First-principles data

## Hf3Sc (Imm2, orthorhombic)
r²SCAN results
C11: 182 GPa
C12: 56.6 GPa
C13: 53.0 GPa
C22: 175 GPa
C23: 53.2 GPa
C33: 182 GPa

## C2Hf4SSe (P-6m2, hexagonal)
r²SCAN results
C11: 322 GPa
C12: 87.0 GPa
C13: 105 GPa
C33: 340 GPa
C44: 142 GPa

## AlCr3Ta2 (R-3m, rhombohedral)
r²SCAN results
C11: 368 GPa
C12: 201 GPa
C13: 127 GPa
C33: 413 GPa
C44: 108 GPa
C14: 7.3 GPa

## Mg2InIrO6 (R3)
r2SCAN and HSE06 results
C15: -1.6 GPa